Computed values

When Ca2MnGaSe5 in Cmc21 is calculated with r2SCAN, the net magnetic moment μ is 0.44 μB per atom.
When Rb4GaI5 in I4 is calculated with LDA, the hole conductivity effective mass (directional harmonic mean) is 2.140 m₀.
We ran SevenNet-0 (machine-learned potential) on La$_3$SnO in Pm$\bar{3}$m and found that its lowest Γ-point phonon frequency excluding acoustic modes (imaginary reported as negative) is 37.16 cm^-1.
When Ca$_7$MnHf$_6$N$_{14}$ in R$\bar{3}$ is calculated with r2SCAN (remark: the magnetic order is undecided), the maximum local magnetic moment is 2.91 μB, the magnetisation μ$_{0M}$ is 0.10 T and the energy change from FM to the most stable non-FM ordering is 0.0 meV per magnetic atom.
We ran HSEsol on Sn$_3$S$_5$Se in P31m ((0001) plane strained biaxially by +0.75%) and found that its computed lowest direct bandgap is 2.178 eV.
When BiGaO$_4$ in P2/c is calculated with HSE06, the computed energy band gap is 1.11 eV.
We ran r2SCAN with HSE06 band edges on a tungsten dopant on an antimony site (WSb) in Mg$_4$Sb$_2$O$_9$ in P$\bar{3}$c1 (remark: further charges may be stable) and found that its number of unpaired electrons (q = +1) is 0.00 and its number of unpaired electrons (q = 0) is 1.
When Cu$_2$SnSb in R$\bar{3}$m (lattice fixed to that of Au$_2$SnSb) is calculated with r2SCAN, the near-Fermi-level density of states (DOS, window half-width ≈ 0.2 eV) is 0.480 states/eV per atom, the mean Fermi speed is 8.615 10⁵ m/s, the Drude ħω_p (rms average over x, y and z) is 7.055 eV, the ab-plane unscreened plasma frequency is 7.619 eV, the ω$_p$ ∥ c is 5.763 eV and the directionally averaged resistivity–mean free path product is 9.911 10⁻¹⁶ Ω m².
We ran r2SCAN on neutral mercury on the zinc site (HgZn) (next to 2 Se and 2 Te) in HgZn$_5$Se$_2$Te$_4$ in P3 (36-site supercell) and found that its average outward displacement of the defect's nearest neighbors is 0.162 Å and its maximum host-atom displacement is 0.175 Å.
When Ir$_3$Ga$_7$ in Im$\bar{3}$m is calculated with r2SCAN, the DOS at the Fermi level (SOC included) is 0.36 per eV per atom.
When Ra$_2$CaPuO$_6$ in C2/m is calculated with r2SCAN+U, the E$_{form}$ is -3.08 eV atom⁻¹.
We ran PBEsol on V$_2$CSn MAX phase and found that its bulk modulus is 144 GPa.
When the (0001) facet of PdPt$_3$Cu$_2$ in P$\bar{3}$m1 (Pt termination above Cu, Pt and Cu) is calculated with r2SCAN, the WF is 5.69 eV.
When RbKH$_2$I$_4$ in I4 is calculated with HSE06, the energy difference ΔE with respect to the I422 arrangement having 100% dissimilar-atom pairs is -1.264 meV atom⁻¹.
We ran r2SCAN + SOC on electrons in the conduction band of Sn$_2$As$_2$Te$_5$ in P$\bar{3}$m1 (remark: The undoped crystal's own electrons and holes change the coefficient by 10 μV/K or more up to 10¹⁹ per cm³ at 300 K, up to 10²⁰ at 600 K and up to 10²⁰ at 900 K, and the second set's often at heavier doping and lower temperature too. Those values, of which some even have their sign reversed, hang on the gap, and on giving electrons and holes the same relaxation time. r2SCAN usually makes a gap too narrow) and found that its thermopower at 600 K for a doping level of 1e+18 cm⁻³ is 84 uV/K, its thermopower at 600 K for a doping level of 1e+19 cm⁻³ is 54 uV/K and its thermopower at 600 K for a doping level of 1e+20 cm⁻³ is -132 uV/K.
We ran HSE06 on the (101) surface of CaCu2F8 in I422 (ending in F over F, from the bulk band edges) and found that its surface electron affinity χ is 7.74 eV.
When FeAuO4 in I41md is calculated with r2SCAN + SOC, the magnetocrystalline anisotropy energy per unit volume is 1.73 MJ/m³ and the magnetocrystalline energy is 0.71 meV per magnetic atom.
When C$_{30}$H$_{28}$F$_4$N$_{12}$O$_6$ in P$\bar{1}$ is calculated with r2SCAN + SOC, the spin splitting ΔE$_{VB}$ is 0.00 meV, the spin-splitting coefficient α$_{VB}$ is 0.00 eV Å, the spin splitting Δ$_{CB}$ is 0.00 meV and the k-linear conduction-band spin-splitting coefficient is 0.00 eV Å.
We ran r2SCAN with HSE06 band edges on a manganese dopant on a magnesium site (MnMg) in double perovskite Sr$_2$MgMoO$_6$ in I4/m (under the most favorable growth conditions for the defect) and found that its formation energy in the -1 charge state with the Fermi level at the valence band maximum is 4.41 eV.
We ran r2SCAN+rVV10 on the CuAu (101)/Si-ended titanium silicon carbide (0001) (312 MAX type) interface and found that its ideal work of separation (W$_{sep}$) is 2.77 J/m², its work of adhesion (capped at twice the metal surface energy) is 2.77 J/m², its contact angle is 13.4 degrees and its interfacial distance is 1.92 Å.
When YbPt2Si2 in I4/mmm is calculated with HSE06, the V/N is 17.3 Å³ per atom.
We ran r2SCAN+rVV10 with HSE06 band edges on an indium monoselenide/WTeSe heterobilayer and found that its band offset CBM(top layer) − CBM(bottom layer) is -0.126 eV.
When GaGeAsSe in P6$_3$mc (start: r²SCAN) is calculated with G0W0@r2SCAN, the minimum direct G0W0 band gap (r2SCAN starting point) is 1.69 eV and the r2SCAN-based G0W0 direct–fundamental gap difference is 0.31 eV.
We ran r2SCAN on SrLaAu in Cmcm and found that its ε′(633 nm) is -9.5 and its dielectric loss factor ε″ at 633 nm wavelength is 14.
We ran r2SCAN on Pd$_3$PtSe$_4$ in P4$_2$/m and found that its reflectance (λ = 450 nm) is 36 %, its reflectance (λ = 550 nm) is 42 %, its reflectance (λ = 633 nm) is 49 % and its reflectance (λ = 650 nm) is 49 %.
When TiCoB in Pnma is calculated with r2SCAN, the Co–B nearest-neighbor distance is 2.07 Å and the Ti–B nearest-neighbor distance is 2.36 Å.
When Nb$_5$Ge in Cmmm is calculated with linear response in r2SCAN, the electron-phonon coupling constant λ is 0.56.
We ran r2SCAN on NaLiCdTiO$_4$ in I$\bar{4}$ and found that its ε$_s$ is 7.6.
When Na$_2$Ag$_3$Cd in R$\bar{3}$m is calculated with r2SCAN, the free-carrier plasma energy without interband screening is 4.70 eV, the lowest plasmon energy is 7.51 eV, the plasmonic figure of merit −ε′/ε″ at 633 nm is 2.7, the solar absorptance at zero transmittance is 17 %, the luminous transmittance T$_{lum}$ for a 10 nm thin film is 44 % and the width of the hyperbolic region is 0.00 eV.
When Ac$_3$AsS$_5$Cl$_2$ in Cc is calculated with r2SCAN+rVV10, the electric field gradient V$_{zz}$ at As is -16.9 ×10²¹ V/m², the asymmetry parameter η of the As EFG tensor is 0.08, the unsigned quadrupole coupling constant (QCC) of As is 127 MHz and the highest pure quadrupole resonance frequency of arsenic is 63.6 MHz.
When Lu2MoFe3 in R-3m (double counting: fixed, bands: r2scan, kelvin: 600) is calculated with r2SCAN+DMFT at 600 K with a fixed double counting, paramagnetic, the DMFT-calculated electronic gap of the paramagnet is 0.0 eV, the largest screened local moment along one axis from paramagnetic DMFT is 0.80 μB and the largest DMFT instantaneous local moment m$_{inst}$ along the spin quantisation axis is 1.96 μB.
When CdAl4As4Se in R3m is calculated with r2SCAN, the electron Fröhlich coupling constant is 0.351, the E$_b$ (electron polaron) is 13 meV, the polaronic electron mass is 0.37 m₀, the dimensionless Fröhlich hole–phonon coupling constant is 0.452, the binding energy of the hole polaron is 17 meV and the average ħω_LO is 38 meV.